crystal	symmetry	case	theory	remark	result	measured
CdZnGe$_{2}$P$_{4}$	I$\bar{4}$	-	HSE06+SOC	-	undoped Seebeck coefficient (a, 900 K) -295 μV/K	-
Pu$_{3}$TeBr$_{7}$	P3m1	-	r²SCAN+rVV10	-	electron density of states mass 13 m_e; effective density of conduction states at 300 K 1.1e+21 per cm³; distance to the next conduction band of its spin 0.00 eV; distance to the conduction bottom of the other spin 1.67 eV; hole density of states mass 11 m_e; effective density of valence states at 300 K 9.3e+20 per cm³	-
La$_{2}$CrAl$_{3}$	R$\bar{3}$m	-	r²SCAN	-	resistivity times mean free path along worst axis 37.3 ×10⁻¹⁶ Ω m²	-
TlH$_{2}$AsO$_{4}$	Fdd2	-	r²SCAN	-	electron density of states mass 4.5 m_e; effective density of conduction states at 300 K 2.4e+20 per cm³; distance to the next conduction band 0.42 eV; hole mass 4.1 m_e; hole density of states mass 7.4 m_e; effective density of valence states at 300 K 5e+20 per cm³	-
Au$_{2}$AgGa	P2$_{1}$/c	-	r²SCAN	-	states at Fermi level with spin-orbit coupling 0.29 per eV per atom	-
MgAl$_{2}$TeSe$_{3}$	P1	-	r²SCAN+rVV10 and r²SCAN	-	electron Frohlich coupling 0.688; electron polaron binding 28 meV; electron polaron mass 0.43 m_e; hole Frohlich coupling 1.29; hole polaron binding 52 meV	-
tetragonal CdZnTe$_{2}$ (100) [zincblende (110)]/rhombohedral LaAlO$_{3}$ (10$\bar{1}$4) stack	-	-	r²SCAN+rVV10 with HSE06 band edges	-	valence offset (film less substrate) 2.84 eV; conduction offset (film less substrate) -0.88 eV	-
Sc3As2S	Immm	at 15 GPa	HSE	-	lowest optical phonon at the zone centre (negative if imaginary) 116.5 cm⁻¹	-
MgICl	C2/m	-	r²SCAN+rVV10	-	energy above hull 21 meV/atom; cohesive energy 3.23 eV/atom; density 3.65 g/cm³; formation energy with spin-orbit coupling -1.695 eV/atom	-
SrNiZnGe$_{2}$	I4mm	-	MACE-MPA-0 (machine-learned potential)	-	energy of formation -0.4 eV per atom	-
YInN$_{2}$	I4$_{1}$/amd	-	GGA-PBEsol	-	lowest optical phonon at the zone centre (negative if imaginary) 119.2 cm⁻¹; mean electronic relative permittivity 9.383; mean linear thermal expansion coefficient at 300 K 9.920 10⁻⁶/K; thermal expansion coefficient across the c axis at 300 K 11.37 10⁻⁶/K; thermal expansion coefficient along the c axis at 300 K 7.019 10⁻⁶/K; mean Grüneisen parameter at 300 K 1.936	-
V$_{3}$CrIn$_{2}$C$_{2}$	P3m1	-	r²SCAN	-	electrons per atom (filled shells, V 3d) 3.9; band centre from the Fermi level (filled shells, V 3d) -2.47 eV; electrons per atom (filled shells, Cr 3d) 5.0; band centre from the Fermi level (filled shells, Cr 3d) -2.52 eV; electrons per atom (filled shells, In 5s) 1.1; band centre from the Fermi level (filled shells, In 5s) -6.05 eV	-
CsYTe$_{3}$O$_{8}$	R$\bar{3}$	-	r²SCAN+rVV10	-	net moment 0.0 μB per atom	-
SiTe	C2	-	r²SCAN+rVV10	-	gap slope with pressure 41.9 meV/GPa; calculated gap slope with log volume -0.81 eV; calculated least direct gap slope with log volume -1.17 eV; hydrostatic bulk modulus 19.2 GPa	-
NbPd4	I4/m	-	MACE-MPA-0 (machine-learned potential)	-	lowest optical phonon at the zone centre (negative if imaginary) 116.9 cm⁻¹	-
Ca$_{3}$Al$_{2}$Ge$_{3}$O$_{12}$	Ia$\bar{3}$d	-	HSE	-	calculated least direct gap 5.68 eV; calculated band gap with spin-orbit coupling 5.68 eV	optical gap 6.0 eV (garnet, approximate, absorption edge near 210 nm, diffuse reflectance)
Cs$_{3}$Sc$_{2}$CrTe$_{6}$	C2/m	-	r²SCAN+rVV10 shifted to the HSE06 gap	-	refractive index at long wavelengths 2.79; electronic permittivity 7.79; refractive index at 589 nm 3.26; birefringence at long wavelengths 0.270; birefringence at 589 nm 0.421; onset of direct absorption at 1 per μm 1.35 eV	-
C8H14Cl2N10	P-1	-	r²SCAN+rVV10 shifted to the HSE06 gap	-	calculated onset above band gap 0.16 eV; onset of direct absorption at 10 per μm 3.05 eV; direct absorption at 589 nm 0.00 per μm	-
LaPd$_{5}$/O-terminated diamond (100) stack	-	-	r²SCAN with HSE06 band edges	this method failed its lab check	electron barrier 3.57 eV; hole barrier 1.72 eV	-
Nb2PS10	P21212	-	HSE	-	calculated band gap 2.4 eV	-
YAu$_{8}$Al$_{4}$	I4/mmm	-	r²SCAN	-	mean Bader basin volume (Y) 14.8 Å³; mean Bader basin volume (Au) 23.4 Å³; mean Bader basin volume (Al) 6.7 Å³	-
Na$_{2}$Ba$_{2}$UO$_{2}$S$_{4}$	P$\bar{1}$	+4.5% equibiaxial strain in (001), other strain components zero	GGA-PBEsol	-	energy relative to the unstrained cell 23.96 meV/atom; mean in-plane stress, positive in tension 3.319 GPa	-
TaV$_{3}$Co$_{4}$Ge$_{4}$	P$\bar{1}$	-	MACE-MPA-0 (machine-learned potential)	-	shear modulus (Hill average) 70.89 GPa; Young's modulus (Hill average) 190.1 GPa; highest zone-centre vibration of the computed cell 305.3 cm⁻¹; energy relative to the Pm order -2.407 meV/atom; Poisson's ratio (Hill average) 0.341; longitudinal speed of sound in a polycrystal 5.720 km/s	-
Ca2GeS4	P21/m	+2.4% uniaxial strain along [001], other dimensions held	HSE	-	mean distance to the nearest neighbour 2.387 Å; shortest distance from Ca to its first shell of neighbours 2.830 Å; longest distance from Ca to its first shell of neighbours 3.032 Å	-
Ho2GeI2	R-3m	-	r²SCAN+rVV10	-	energy of formation -1.4 eV per atom	-
GaPoBr	P2$_{1}$/c	Ni dopant on a Ga site ($\mathrm{Ni_{Ga}}$), defect formation energy minimized over growth conditions	r²SCAN+rVV10 with HSE06 band edges	further charges may be stable	formation energy with Fermi level at valence band top (charge +2) 1.68 eV; formation energy with Fermi level at valence band top (charge +1) 1.47 eV; formation energy with Fermi level at valence band top (charge 0) 1.63 eV; formation energy with Fermi level at valence band top (charge -1) 2.34 eV; formation energy with Fermi level at valence band top (charge -2) 4.53 eV; formation energy with Fermi level at valence band top (charge -3) 7.29 eV	-
KBiCrCl$_{6}$	C2/c	-	r²SCAN+U+rVV10	-	mean electron mass 7.20 electron masses	-
orthorhombic Bi$_{4}$Ti$_{3}$O$_{12}$	Aea2	-	r²SCAN	-	distance to the next valence band 0.00 eV	-
Fe4CuZn4	I4/mmm	-	r²SCAN+SOC	-	spin magnetisation 1.08 T	-
ZnSe	R3m	-	r²SCAN	-	energy above hull 0.0 meV/atom; cohesive energy 2.85 eV/atom; density 5.27 g/cm³	ZnSe (F-43m): cohesive energy 125 kcal/mol, density 5.266 g/cm³
MoNiP$_{8}$	P$\bar{3}$1c	n-type conduction	r²SCAN+SOC	The undoped crystal's own electrons and holes change the coefficient by 10 μV/K or more up to 10²⁰ per cm³ at 300 K, up to 10²¹ at 600 K and up to 10²¹ at 900 K, and the second set's often at heavier doping and lower temperature too. Those values, of which some even have their sign reversed, hang on the overlap, and on giving electrons and holes the same relaxation time. r2SCAN can close a real gap. HSE06 gives these bands no gap	highest power factor over relaxation time (300 K) 5.9 ×10¹⁰ W/(m K² s); highest power factor over relaxation time (600 K) 9.7 ×10¹⁰ W/(m K² s); highest power factor over relaxation time (900 K) 5.5 ×10¹⁰ W/(m K² s)	-
tetragonal ZrH$_{2}$ (101)/monoclinic InGa$_{3}$N$_{4}$ (010) [wurtzite (11-20)] contact	-	-	r²SCAN+rVV10 with HSE06 band edges	this method failed a lab check: a barrier's change between two metals on one substrate	electron barrier 0.28 eV; hole barrier 1.91 eV	-